Computed values

At the r2SCAN level, UTcNi2 (P4/mmm) shows a resistivity times mean free path along worst axis of 11.0 ×10⁻¹⁶ Ω m².
At the PET-OMAD-S (machine-learned potential) level, Ti2MoAl5 (I4/mmm, no. 139) shows a lowest optical phonon at the zone centre (negative if imaginary) of 153.5 cm⁻¹.
At the r²SCAN+rVV10 level, Y4P3 (R-3m, no. 166) shows a unscreened plasma energy of free electrons of 2.43 eV, a least unscreened plasma energy over polarisations of 1.10 eV, a lowest plasmon of 15.84 eV, a sunlight absorbed by an opaque piece of 59 %, a daylight through a 10 nm film of 58 % and a width of hyperbolic range of 0.11 eV.
At the r2SCAN level, La2Ni5Ga3 (Ibam, no. 72) shows a unscreened plasma energy of free electrons of 3.00 eV, a least unscreened plasma energy over polarisations of 2.66 eV, a lowest plasmon of 13.32 eV, a plasmonic quality −ε1/ε2 at 633 nm of 0.41, a sunlight absorbed by an opaque piece of 37 % and a daylight through a 10 nm film of 27 %.
According to r²SCAN with HSE06 band edges, Cu_{i} in Cu2SiSe3 (Cc, no. 9) (remark: further charges may be stable) has a zero phonon line (hole capture at charge -1) of 1.23 eV, a relaxation energy (hole capture at charge -1) of 0.24 eV, a mean phonon energy (hole capture at charge -1) of 25 meV, a lower bound on the Huang Rhys factor (hole capture at charge -1) of 9.6, a classical barrier to nonradiative capture (hole capture at charge -1) of 1.04 eV and an emission peak if radiative (hole capture at charge -1) of 0.99 eV.
According to PET-OMat-S (machine-learned potential), a neutral Pt vacancy (next to 4 Co, 2 Ni and 6 Pt) in CoPt2Ni (Pmm2) (32-atom cell, from the pure elements) has a defect formation energy of 1.67 eV.
According to r²SCAN+rVV10, AlNSCl3 (P21/c, no. 14) has a nearest neighbours (N–S) of 1.65 Å, a nearest neighbours (Al–N) of 1.93 Å and a nearest neighbours (Al–Cl) of 2.10 Å.
At the r2SCAN level, Sc2InGa (Fm-3m, no. 225) shows a net moment of 0.00 μB/atom.
At the r²SCAN+rVV10 level, yttrium(III) fluoride (YF3) (P21/m, no. 11) (nonmagnetic calculation) shows a calculated least direct gap of 8.40 eV.
According to r2SCAN, Na4Y3CrS8 (R-3m, no. 166) has an electron density of states mass of 1.1 m_e, an effective density of conduction states at 300 K of 3.1e+19 per cm³, a distance to the next conduction band of its spin of 0.26 eV, a hole mass of 1.3 m_e, a hole density of states mass of 2.3 m_e and an effective density of valence states at 300 K of 9e+19 per cm³.
According to PET-OMat-S (machine-learned potential), Sc2SnSe3S (Cm, no. 8) has a shear modulus (Hill average) of 22.46 GPa, a Young's modulus (Hill average) of 57.63 GPa, a highest zone-centre vibration of the computed cell of 297.6 cm⁻¹, an energy of mixing from Sc2SnSe4 and Sc2SnS4 in the C2/m structure of -3.814 meV/atom, a Poisson's ratio (Hill average) of 0.283 and a longitudinal speed of sound in a polycrystal of 4.149 km/s.
According to HSE06, BaTiAs2O8 (C2/m) has a calculated band gap of 4.35 eV.
According to r²SCANh, Sr5Bi2Te2 (R3, no. 146) has a volume of 37.5 Å³/atom.
At the r2SCAN level, Mn2WAl (P4/mmm, no. 123) shows an interband ε2 (3 eV) of 18 and an interband ε2 (5 eV) of 10.
According to r²SCAN+D3(BJ), the (010) surface of Mg6S5Se (C2/m) (5.5 Å film) (remark: doubtful: it includes the strain energy of another functional's geometry) has a surface energy of 1.41 J/m2.
At the r²SCAN shifted to the HSE06 gap level, Ba5B4O10F2 (C2/c, no. 15) shows a refractive index at 589 nm (at 24° from c) of 1.70, a refractive index at 589 nm (at 30° from a) of 1.72 and a refractive index at 589 nm (along b) of 1.72.
At the r2SCAN level, VW2Si6 (Immm) (+0.8% uniaxial strain along [100]) shows a longest distance from V to its first shell of neighbours of 2.569 Å and a mean transverse strain of -0.213 %.
At the PBEsol level, Li3MoO3H3 (R3, no. 146) shows a volume of 9.8 Å³/atom.
At the r2SCAN level, Ti4Ru3Zn (Pmmm, no. 47) shows a reflectance (450 nm) of 57 %, a reflectance (550 nm) of 55 %, a reflectance (633 nm) of 57 % and a reflectance (650 nm) of 57 %.
At the r2SCAN level, the (001) surface of Sc3Pt2Ga4 (C2/m) (ending in Ga over Sc) shows an outer atoms move out from slab middle (Ga) of -0.41 Å.
According to r2SCAN, BeHg3SeTe3 (Amm2) (at 2 GPa) has a median energy of the optical transitions of 3.389 eV.
At the r2SCAN level, a (0001)-oriented Y5Sn3 surface (P63/mcm, no. 193) (a half layer of Y termination above Y3Sn3) shows a tensile surface stress averaged over directions of 0.5 N/m.
According to HSE06+SOC, the GaPSb (Sb content 43.75%)–InAlAs (In content 31.25%) heterointerface on In0.3125Al0.6875As(001) has an electron barrier from the first layer into the second of 0.043 eV, a hole barrier from the first layer into the second of 0.604 eV, a calculated first layer's gap of 1.235 eV and a calculated second layer's gap of 1.883 eV.
At the r2SCAN level, RaYbF5 (C2/c, no. 15) shows a site moments (Yb) of 0.97 μB.